Simulation summary

compound; space group; method; average volume per atom [Å3/atom]
Al4RhTi; Cmmm, no. 65; DFT-r2SCAN; 18
HfPtGa; Pnma; DFT-r2SCAN; 17
Cu4Pd5; I4/mmm, no. 139; DFT-HSE06; 14
Ba8Cu2Ni; C2/m, no. 12; r2SCAN+rVV10; 48
Bi3PbTl4; P3m1, no. 156; DFT-r2SCAN; 33
AlAu8Ti2; Immm, no. 71; DFT-r2SCAN; 17
Pt3SeTe2; R32, no. 155; DFT-PBEsol; 20
Sr2Pd3Zn4Ga; P-4m2; DFT-r2SCAN; 20
ScGeSe3; R-3; r2SCAN+rVV10; 25
Ba2YO4; I4/mmm; DFT-r2SCAN; 18
LiZrPtAl; F-43m; DFT-r2SCAN; 16
Cs2F12LiV3; R-3, no. 148; r2SCAN+U; 15